We ran HSE on rhombohedral Sc2AsTe (R-3m, #166) (remark: doubtful: it includes the strain energy of another functional's geometry) and found that its formation energy is -1.51 eV per atom. When cubic Ca12AgZn6 (Im-3, #204) is calculated with r²SCAN, the site moments (Ag) is -0.09 μB. We ran HSE on C on Al's site next to interstitial H in α-Al2O3 (R-3c) (remark: C_Al–H_i(-4) can rearrange into a lower defect; some electrons of C_Al–H_i(-4) may be the host's own; C_Al–H_i(-4) may not be converged) and found that its net spin moment (charge -4) is 0 μB. We ran r2SCAN shifted to the HSE06 gap on Sb2O3 (Pccn) and found that its onset of direct absorption at 1 per μm is 3.42 eV, its calculated onset above band gap is 0.23 eV, its onset of direct absorption at 10 per μm is 4.27 eV, its direct absorption at 589 nm is 0.00 per μm and its efficiency of an ideal solar cell 0.5 μm thick by direct absorption is 1.9 %. When orthorhombic SmYS2Cl2 (Pmm2, #25) is calculated with r2SCAN+rVV10, the nearest neighbours (Y–Cl) is 2.68 Å, the nearest neighbours (Sm–Cl) is 2.72 Å, the nearest neighbours (Y–S) is 2.73 Å and the nearest neighbours (Sm–S) is 2.75 Å. When trigonal BeTiN2 (P3m1, #156) is calculated with r2SCANh, the calculated band gap is 2.16 eV. When orthorhombic Pr3Ni (Pnma, #62) is calculated with r²SCAN, the field gradient Vzz (Ni) is 4.99 ×10²¹ V/m², the field gradient's asymmetry (Ni) is 0.18, the quadrupole coupling size (Ni) is 19.6 MHz and the highest NQR line (Ni) is 9.84 MHz. When La2RhGa4Ge2 (I4/mmm) is calculated with r²SCAN, the density of states within about 0.2 eV of the Fermi level is 0.420 states/eV per atom. We ran r²SCAN on hexagonal LiZnSb (at 300 K) and found that its median free path (heat carriers) is 11 nm, its median speed (heat carriers) is 2.1 km/s and its median lifetime (heat carriers) is 4.6 ps. When bilayer NbSe3 is calculated with r2SCAN+rVV10, the normal stiffness is 76.3 GPa/nm, the shear stiffness is 17.2 GPa/nm and the gap between the layers' outermost nuclei is 3.14 Å. We ran TM on cubic ZrRuOsAl (F-43m, #216) and found that its volume is 15.3 Å³ per atom. When tetragonal ScMg4Zn5 (P4/mmm, #123) is calculated with r²SCAN, the interband ε2 (0.5 eV) is 127, the interband ε2 (0.75 eV) is 97, the interband ε2 (1 eV) is 59, the interband ε2 (1.25 eV) is 46, the interband ε2 (1.5 eV) is 28 and the interband ε2 (2 eV) is 18.